Calculated properties

crystal & space group & functional & result \\
\hline
H3 K2 Pd1 & P4/mmm & r2SCAN+rVV10 & E$_{f}$ -0.29 eV/atom \\
Ca1 Mg3 Se4 & P3m1 & r²SCAN & volume per atom 26.7 Å³ per atom \\
As1 Ga1 In1 N1 & P3m1 & PET-MAD-S 1.6 (machine-learned potential) & Hill shear modulus 21.25 GPa; E$_{Hill}$ 58.45 GPa; elastic tensor component C$_{11}$ 84.28 GPa; elastic tensor component C$_{12}$ 60.80 GPa; elastic tensor component C$_{13}$ 71.48 GPa; elastic tensor component C$_{33}$ 179.6 GPa \\
Pt1 Se1 Sn1 & Pmn2$_{1}$ & PBE & density 9.74 g/cm^3; formation energy with respect to competing phases 15 meV atom⁻¹; cohesion energy 4.32 eV/atom; total DOS at the Fermi energy 0.106 per eV per atom \\